First-principles data

SrGeOS [Pbcm, orthorhombic], calculated at 300 K
functional: r2SCAN meta-GGA
median speed (heat carriers along the worst direction): 1.6 km/s
median lifetime (heat carriers along the worst direction): 23 ps

EuBi2O4Br [P4/mmm, tetragonal], calculated at 300 K
functional: r2SCAN meta-GGA
median speed (heat carriers along the best direction): 1.9 km/s
median lifetime (heat carriers along the best direction): 17 ps

BaCrP2O7 [P-1, triclinic], calculated at 300 K
functional: r²SCAN+U
median speed (heat carriers along the best direction): 2.0 km/s
median lifetime (heat carriers along the best direction): 3.2 ps

Na3Y2ScSe6 [C2/m, monoclinic], calculated at 600 K
functional: r²SCAN+rVV10
median speed (heat carriers along the best direction): 1.7 km/s
median lifetime (heat carriers along the best direction): 4.2 ps

AgWSbO6 [P-31c], at 300 K
functional: r2SCAN meta-GGA
median speed (heat carriers along the best direction): 1.9 km/s
median lifetime (heat carriers along the best direction): 5.3 ps

Ca2BiMnO6 [Cmc2_1, orthorhombic], calculated at 600 K
functional: r²SCAN+U
median speed (heat carriers along the best direction): 2.1 km/s
median lifetime (heat carriers along the best direction): 2.6 ps

AgSc(SeO4)2 [C2/m, monoclinic], calculated at 300 K
functional: r2SCAN meta-GGA
median speed (heat carriers along the best direction): 1.7 km/s

Sr2BN2I [P2_1/m, monoclinic], calculated at 600 K
functional: r2SCAN meta-GGA
median speed (heat carriers): 1.6 km/s

CaTi4(PO4)6 [R-3], at 300 K
functional: r2SCAN meta-GGA
median speed (heat carriers): 2.4 km/s

AcHICl [R3m, rhombohedral], calculated at 600 K
functional: r²SCAN+rVV10
median speed (heat carriers along the best direction): 1.7 km/s
median lifetime (heat carriers along the best direction): 7.8 ps

La2Pd2AsPO2 [P4mm, tetragonal], calculated at 600 K
functional: r2SCAN meta-GGA
median speed (heat carriers along the best direction): 1.8 km/s
median lifetime (heat carriers along the best direction): 2.2 ps

Y2Co(SO4)2(TeO3)2 [P-1], at 300 K
functional: r²SCAN+U
median speed (heat carriers): 2.4 km/s